Simulation summary

We ran r²SCAN on orthorhombic IrCo5Ti6 in Immm, #71 and found that its N(EF) is 0.61 per eV per atom.
We ran r2SCAN+U on orthorhombic MgCr2O10P2 in Fddd, #70 and found that its N(EF) is 0.090 per eV per atom.
We ran r²SCAN on tetragonal InPtTeO6 in P4_2nm, #102 and found that its N(EF) is 0.17 per eV per atom.
When tetragonal Ir2FeMn in P4/mmm, #123 is calculated with r²SCAN, the N(EF) is 0.43 per eV per atom.
We ran r²SCAN on TiSi in Cmcm and found that its N(EF) is 0.31 per eV per atom.
We ran r²SCAN on Mg2ZrNbN4 in P2/m and found that its N(EF) is 0.22 per eV per atom.
When orthorhombic Al5Ru6Fe in Cmmm, #65 is calculated with r²SCAN, the N(EF) is 0.65 per eV per atom.
When Y2ZrCo in Pnma is calculated with r²SCAN, the N(EF) is 1.08 per eV per atom.
We ran r²SCAN on tetragonal Al2Cu2La in I4/mmm, #139 and found that its N(EF) is 0.56 per eV per atom.
We ran r²SCAN on Ta4GaAlB2 in P-6m2 and found that its N(EF) is 0.21 per eV per atom.
We ran r²SCAN on monoclinic Ni4ZrHf2As4 in Pm, #6 and found that its N(EF) is 0.16 per eV per atom.
We ran r²SCAN on trigonal SnY3S2 in P-3m1, #164 and found that its N(EF) is 0.60 per eV per atom.
We ran r2SCAN+rVV10 on CsRb2HfBr8 in P2/m and found that its N(EF) is 0.047 per eV per atom.
We ran r²SCAN on tetragonal Cu9SbAs2S12 in I-42m, #121 and found that its N(EF) is 0.062 per eV per atom.
We ran r²SCAN on orthorhombic In4Pt2LaSr in Amm2, #38 and found that its N(EF) is 0.57 per eV per atom.
We ran r²SCAN on tetragonal NiFeScP2 in I-4m2, #119 and found that its N(EF) is 0.36 per eV per atom.
We ran r²SCAN on tetragonal BiAgMg2 in P4/mmm, #123 and found that its N(EF) is 0.27 per eV per atom.
When orthorhombic AlGa2Mg3 in Ibam, #72 is calculated with r²SCAN, the N(EF) is 0.27 per eV per atom.
We ran r²SCAN on Y4ZrPd15 in P4/mmm and found that its N(EF) is 0.27 per eV per atom.
We ran r²SCAN on tetragonal Zn2Cu2Sc in I4/mmm, #139 and found that its N(EF) is 0.47 per eV per atom.
We ran r²SCAN on cubic Ni4CoTa in F-43m, #216 and found that its N(EF) is 0.52 per eV per atom.
We ran r²SCAN on La2Pd2Pt5Sb in P4/mbm and found that its N(EF) is 0.27 per eV per atom.
We ran r²SCAN on orthorhombic AgPd3S in Pma2, #28 and found that its N(EF) is 0.47 per eV per atom.
When TaSe5 in Cmcm is calculated with r2SCAN+rVV10, the N(EF) is 0.24 per eV per atom.